Calculated properties

Within r2SCAN+rVV10, Ga<sub>2</sub>TeS<sub>4</sub> (I4/m, #87) is found to have a vibrational free energy F<sub>vib</sub> at T = 50 K of 38 meV/atom, a vibrational free energy F<sub>vib</sub> at T = 100 K of 35 meV/atom, a vibrational free energy F<sub>vib</sub> at T = 200 K of 18 meV/atom, a vibrational free energy F<sub>vib</sub> at T = 298 K of -9 meV/atom, a vibrational free energy F<sub>vib</sub> at T = 600 K of -132 meV/atom and a vibrational free energy F<sub>vib</sub> at T = 1000 K of -355 meV/atom. Nd<sub>3</sub>BeCrS<sub>7</sub> (P6<sub>3</sub>, #173) was studied in DFT-r2SCAN, where its vibrational free energy F<sub>vib</sub> at T = 50 K equals 41 meV/atom, its vibrational free energy F<sub>vib</sub> at T = 100 K equals 38 meV/atom, its vibrational free energy F<sub>vib</sub> at T = 200 K equals 23 meV/atom, its vibrational free energy F<sub>vib</sub> at T = 298 K equals -1 meV/atom, its vibrational free energy F<sub>vib</sub> at T = 600 K equals -118 meV/atom and its vibrational free energy F<sub>vib</sub> at T = 1000 K equals -332 meV/atom. MnAlSi (Pnma, #62) was studied in DFT-r2SCAN, where its vibrational free energy F<sub>vib</sub> at T = 50 K equals 59 meV/atom, its vibrational free energy F<sub>vib</sub> at T = 100 K equals 58 meV/atom, its vibrational free energy F<sub>vib</sub> at T = 200 K equals 52 meV/atom, its vibrational free energy F<sub>vib</sub> at T = 298 K equals 37 meV/atom, its vibrational free energy F<sub>vib</sub> at T = 600 K equals -46 meV/atom and its vibrational free energy F<sub>vib</sub> at T = 1000 K equals -214 meV/atom. Within DFT-r2SCAN, Sc3Ni4Si4 (Immm) is found to have a vibrational free energy F<sub>vib</sub> at T = 50 K of 46 meV/atom, a vibrational free energy F<sub>vib</sub> at T = 100 K of 44 meV/atom, a vibrational free energy F<sub>vib</sub> at T = 200 K of 33 meV/atom, a vibrational free energy F<sub>vib</sub> at T = 298 K of 13 meV/atom, a vibrational free energy F<sub>vib</sub> at T = 600 K of -90 meV/atom and a vibrational free energy F<sub>vib</sub> at T = 1000 K of -285 meV/atom. AgZn<sub>2</sub>InTe<sub>4</sub> (I-42m, #121) was studied in r2SCAN+rVV10, where its vibrational free energy F<sub>vib</sub> at T = 50 K equals 20 meV/atom, its vibrational free energy F<sub>vib</sub> at T = 100 K equals 12 meV/atom, its vibrational free energy F<sub>vib</sub> at T = 200 K equals -16 meV/atom, its vibrational free energy F<sub>vib</sub> at T = 298 K equals -57 meV/atom, its vibrational free energy F<sub>vib</sub> at T = 600 K equals -224 meV/atom and its vibrational free energy F<sub>vib</sub> at T = 1000 K equals -506 meV/atom. TiMnRhSi (F-43m, #216) was studied in DFT-r2SCAN, where its vibrational free energy F<sub>vib</sub> at T = 50 K equals 48 meV/atom, its vibrational free energy F<sub>vib</sub> at T = 100 K equals 47 meV/atom, its vibrational free energy F<sub>vib</sub> at T = 200 K equals 37 meV/atom, its vibrational free energy F<sub>vib</sub> at T = 298 K equals 18 meV/atom, its vibrational free energy F<sub>vib</sub> at T = 600 K equals -79 meV/atom and its vibrational free energy F<sub>vib</sub> at T = 1000 K equals -267 meV/atom. Mg<sub>2</sub>CdZn<sub>2</sub>Te<sub>5</sub> (I-4m2, #119) was studied in r2SCAN+rVV10, where its vibrational free energy F<sub>vib</sub> at T = 50 K equals 24 meV/atom, its vibrational free energy F<sub>vib</sub> at T = 100 K equals 17 meV/atom, its vibrational free energy F<sub>vib</sub> at T = 200 K equals -9 meV/atom, its vibrational free energy F<sub>vib</sub> at T = 298 K equals -46 meV/atom, its vibrational free energy F<sub>vib</sub> at T = 600 K equals -204 meV/atom and its vibrational free energy F<sub>vib</sub> at T = 1000 K equals -473 meV/atom. ZnPo (F-43m) was studied in r2SCAN+rVV10, where its vibrational free energy F<sub>vib</sub> at T = 50 K equals 18 meV/atom, its vibrational free energy F<sub>vib</sub> at T = 100 K equals 10 meV/atom, its vibrational free energy F<sub>vib</sub> at T = 200 K equals -21 meV/atom, its vibrational free energy F<sub>vib</sub> at T = 298 K equals -63 meV/atom, its vibrational free energy F<sub>vib</sub> at T = 600 K equals -237 meV/atom and its vibrational free energy F<sub>vib</sub> at T = 1000 K equals -528 meV/atom.